Calculated properties

InGeTe3 [R-3] / r²SCAN / formation energy: -0.28 eV per atom
PdAu$_3$Ga$_6$ [P3m1, #156], pressurized to 12 GPa / GGA-PBEsol / volume: 16.6 Å³ per atom
HfRh4Zn2Al [P4/mmm] / r²SCAN / reflectance (450 nm): 48 % / reflectance (550 nm): 51 % / reflectance (633 nm): 48 % / reflectance (650 nm): 48 %
Sr$_2$TmWO$_6$ [C2/m, #12] / r2SCAN+U / net moment without 4f moments: 0.00 μB per formula unit
BaCaMgTe$_3$ [Cmcm, #63], holes / HSE06 + SOC / highest power factor over relaxation time (300 K): 5.5 ×10¹⁰ W/(m K² s) / highest power factor over relaxation time (600 K): 16 ×10¹⁰ W/(m K² s) / highest power factor over relaxation time (900 K): 26 ×10¹⁰ W/(m K² s)
Sc2Rh4Pt2B [I4/mmm], Cl substituting for B, 1 in 4 / HSE / density of states within about 0.4 eV of the Fermi level: 0.496 states/eV per atom
Pb8Cd2SeS5Te4 [Cm] / HSE / formation energy: -0.50 eV per atom
Zr$_2$TiSn$_2$Se$_{10}$ [P3m1, #156] / rev-vdW-DF2 / formation energy: -0.89 eV per atom
IrInSn$_2$ [Cmcm, #63] / r²SCAN / bulk modulus: 105 GPa
Sr$_2$RhSi$_3$ [Fmmm, #69] / r²SCAN / field gradient Vzz (Rh): 10.1 ×10²¹ V/m² / field gradient's asymmetry (Rh): 0.04
Ag$_2$Hg$_4$Ni$_3$F$_{30}$ (001) surface [P-1, #2] / r2SCAN+rVV10 / surface semilocal electron affinity: 9.07 eV / surface semilocal ionisation energy: 10.69 eV
NaVSi2O6 [C2/c] / B3LYP / calculated band gap: 3.43 eV
K$_3$AuC$_4$N$_4$ [R3c, #161] / GGA-PBEsol / shear modulus (Hill average): 5.19 GPa / Young's modulus (Hill average): 13.99 GPa / elastic constant C11: 21.00 GPa / elastic constant C12: 10.34 GPa / elastic constant C13: 12.15 GPa
Ca$_4$O$_3$F$_2$ [C2/m, #12], nitrogen dopant on an oxygen site (N$_\text{O}$) (6-fold site), 1 in every 9 substituted / HSE (remark: doubtful: two programs disagree under PBEsol) / largest spin moment on one atom: 0.813 μB
Na$_2$Te$_2$O$_5$ (sodium ditellurite) [C2/c, #15], magnesium dopant on a sodium site (Mg$_\text{Na}$), site (0.05, 0.02, 0.41), multiplicity 8, Wyckoff letter f / r2SCAN with HSE06 band edges / emission width at 300 K (hole capture at charge 0): 0.79 eV
MnVI$_6$ [C2/m, #12] / r2SCAN+U+rVV10 / quadrupole coupling size (V): 8.02 MHz / highest NQR line (V): 1.65 MHz
CuMnV$_4$O$_{12}$ [C2, #5] / r2SCAN+U / gap slope with pressure: -9.3 meV/GPa / calculated gap slope with log volume: 0.58 eV / calculated least direct gap slope with log volume: 1.66 eV / log moment slope with log volume: -0.05 / hydrostatic bulk modulus: 62.3 GPa
AuGeNbO$_5$ [P2$_1$/c, #14] / r²SCAN / calculated least direct gap: 0.79 eV
1L-ZrNI/1L-Sb$_2$Te$_3$ / HSE06 with r2SCAN's spin-orbit shift / calculated lower sheet's gap: 0.718 eV / calculated upper sheet's gap: 1.17 eV
P$_2$Te$_3$O$_{11}$ [P2$_1$/c, #14] / r²SCAN / mean Bader charge (P): 3.87 e / mean Bader charge (Te): 2.58 e / mean Bader charge (O): -1.41 e
amorphous Ba2Y2O5 on 4H-SiC / r2SCAN with hybrid band edges (remark: a learned potential made the glass; this method failed a lab check: barrier for electrons) / electron barrier: -0.501 eV
Tb2OSeF2 [P63/m] / r²SCAN / rms displacement along one axis at 0 K (Tb): 0.031 Å / rms displacement along one axis at 0 K (O): 0.052 Å / rms displacement along one axis at 0 K (Se): 0.040 Å / rms displacement along one axis at 0 K (F): 0.058 Å
Ba$_3$Ge$_6$O$_9$N$_4$ [P3, #143], n-type carriers / HSE06 + SOC / Seebeck coefficient at 300 K (doping 1e+18 per cm³): -373 μV/K / Seebeck coefficient at 300 K (doping 1e+19 per cm³): -186 μV/K / Seebeck coefficient at 300 K (doping 1e+20 per cm³): -56 μV/K
ordered Ga$_{0.75}$Al$_{0.25}$As$_{0.75}$Sb$_{0.25}$ (11-20) surface [R3m, #160], thickness t = 10.2 Å / r²SCAN / surface ionization energy: 5.07 eV
Dy$_2$MgSnO$_6$ [P2$_1$/c, #14] / HSE (remark: 4f levels left out) / calculated least direct gap: 5.87 eV
RbAgCl$_2$ [Cmcm, #63] / r2SCAN+rVV10 / mean electron effective mass: 0.42 electron masses
BaPtGe$_3$ [I4mm, #107] / r²SCAN / electrons per atom (filled shells, Ge 4p): 2.9 / band centre from the Fermi level (filled shells, Ge 4p): -3.31 eV
CuCr$_3$O$_8$ [C2/m, #12], calculated at 300 K / r2SCAN+U / cubic forces at classical thermal displacements percent of harmonic: 16 / four phonon percent of heat carrying phonons scattering: 17 / tunnelling percent of conductivity: 11
WFe$_2$ [Fd-3m, #227] / r²SCAN / absorption of a small sphere in water (400 to 700 nm): 9.3 μm²/μm³ / absorption of a small sphere in water (700 to 1350 nm): 4.1 μm²/μm³
Ga$_2$AlSb$_3$ [I-4m2, #119], n-type carriers / r2SCAN + SOC (remark: The undoped crystal's own electrons and holes change the coefficient by 10 μV/K or more up to 10¹⁸ per cm³ at 900 K, and the second set's often at heavier doping and lower temperature too. Those values hang on the gap, and on giving electrons and holes the same relaxation time. r2SCAN usually makes a gap too narrow. HSE06 gives these bands a gap of 0.96 eV) / Seebeck coefficient at 300 K (doping 1e+18 per cm³): -341 μV/K / Seebeck coefficient at 300 K (doping 1e+19 per cm³): -229 μV/K / Seebeck coefficient at 300 K (doping 1e+20 per cm³): -101 μV/K / Seebeck coefficient at 300 K (doping 1e+21 per cm³): -31 μV/K
BaW2P2 [I4/mmm] / r²SCAN / permittivity at 633 nm (ε1): 11 / permittivity at 633 nm (ε2): 15
Sc5Rh2PdIn2 [P4/mbm] / r²SCAN / field gradient Vzz (Rh): -9.05 ×10²¹ V/m² / field gradient's asymmetry (Rh): 0.68 / field gradient Vzz (In): -5.66 ×10²¹ V/m² / field gradient's asymmetry (In): 0.68 / quadrupole coupling size (In): 106 MHz / highest NQR line (In): 16.9 MHz